[MS0] chalcopyrite CuGaTe2 in I-42d: cell volume = 429.4 Å³, number of formula units Z = 4
[DFT (LDA)] Cu2ZnPbTe4 in I-42m: conventional cell volume (16 atoms) = 450.0 Å³
[DFT-r2SCAN] Sc2Ni5B4 in C2: unit-cell volume = 229.2 Å³, number of atoms in the cell = 22
[DFT-r2SCAN] CaBe2Ge2-type LaPt2Ge2: unit cell volume = 194.7 Å³, number of formula units Z = 2
[OFR2] CuSnBi in F-43m: volume of the unit cell = 284.5 Å³, number of atoms in the cell = 12, volume per atom = 23.71 Å³
[MS2] AlBP2 in R3m: unit cell volume (hexagonal axes, Z = 3) = 190.6 Å³
[DFT-PBEsol] CdZnSiTe4 in C2: unit-cell volume (Z = 2) = 438.3 Å³
[DFT (LDA)] Li3Sb in P63/mmc: conventional cell volume (Z = 2) = 146.4 Å³
[DFT-PBE] Cs3Rh6Pb10 in R-3m: unit-cell volume (hexagonal axes) = 2043 Å³, number of formula units Z = 3, volume per atom = 35.85 Å³
[r²SCAN+rVV10] CsInSb2As2 in C2221: unit cell volume (Z = 4) = 856.1 Å³
[DFT-r2SCAN] Ca2CrOsO6 in P21/c: unit cell volume = 222.4 Å³, number of atoms in the cell = 20
[PET-OMAD-S (machine-learned potential)] BaBe2N2 in I4/mcm: volume of the unit cell = 264.7 Å³, number of formula units Z = 4
[DFT-PBEsol] Be2HgZnS4 in Cm: unit-cell volume = 287.6 Å³, number of formula units Z = 2, volume per atom = 17.98 Å³
[HSEsol] Fe2Al in P-3m1: cell volume = 37.18 Å³, number of formula units Z = 1
[DFT-r2SCAN] cubic CsSnI3: cell volume V (Z = 1) = 239.6 Å³
[DFT (LDA)] ScSb in P63/mmc: cell volume V = 97.49 Å³, number of formula units Z = 2
[PET-OMAD-S (machine-learned potential)] LaPt2Sn2 in P4/nmm: cell volume V = 222.7 Å³, number of atoms in the cell = 10, volume per atom = 22.27 Å³
[DFT-r2SCAN] Ta3V2C5 in I4/mmm: cell volume = 207.8 Å³, number of formula units Z = 2
[DFT-r2SCAN] KAg3Mg4P4O16 in P63: cell volume (56 atoms) = 738.6 Å³, volume per atom = 13.19 Å³
[r²SCAN+rVV10] Hg4CdO5 in Ama2: unit-cell volume (40 atoms) = 621.2 Å³
[PET-OMat-S (machine-learned potential)] Mn2Cr3AlS8 in R-3m: cell volume V (hexagonal axes) = 780.6 Å³, number of formula units Z = 3
[r²SCAN+U] Ca3Cr2Si3O12 in Ia-3d: unit-cell volume = 1731 Å³, number of formula units Z = 8
[PET-MAD-S 1.6 (machine-learned potential)] zincblende SiGe: unit cell volume = 171.3 Å³, number of formula units Z = 4, volume per atom = 21.41 Å³
[DFT-r2SCAN] Sc3C in C2/m: unit cell volume = 313.4 Å³, number of formula units Z = 4
[DFT-PBEsol] InGaP2 in P3m1: unit cell volume = 90.74 Å³, number of atoms in the cell = 4
[EAM (force field)] TaW7 in P2/m: unit cell volume (Z = 1) = 128.5 Å³
[r²SCAN+SOC] WPd2Ag in P4/mmm: unit-cell volume (Z = 1) = 62.12 Å³
[r²SCAN+U] Fr2KU2Si4O14 in Cmmm: cell volume V (46 atoms) = 766.4 Å³, volume per atom = 16.66 Å³
[rev-vdW-DF2] Pt2Ti2MoWS12 in C2: cell volume V = 679.5 Å³, number of atoms in the cell = 36, volume per atom = 18.88 Å³
[DFT-r2SCAN] pyrite PdN2: unit cell volume (12 atoms) = 129.2 Å³
[DFT-r2SCAN] LiNi2Al4 in P4/mmm: unit cell volume = 94.71 Å³, number of formula units Z = 1, volume per atom = 13.53 Å³
[DFT-r2SCAN] CaScIn2 in P4/mmm: cell volume = 98.92 Å³, number of atoms in the cell = 4, volume per atom = 24.73 Å³